r2SCAN+rVV10 shifted to the HSE06 gap run on Y2OTe2 [C2/m] finished: long-wavelength refractive index = 3.12, ion-clamped dielectric constant = 9.73, real part of the complex refractive index at 589 nm = 3.10, Δn (long-wavelength limit) = 0.381, birefringence (λ = 589 nm) = 0.474, lowest photon energy with direct absorption coefficient α_dir ≥ 1 μm⁻¹ = 1.03 eV
r2SCAN+U run on Na3MnF7 [Cm] finished: EFG tensor eigenvalue V_zz for Mn = 2.03 ×10²¹ V/m², electric field gradient asymmetry η at the manganese nucleus = 0.53, magnitude of e²qQ/h at the Mn site = 16.2 MHz, highest Mn NQR frequency = 4.62 MHz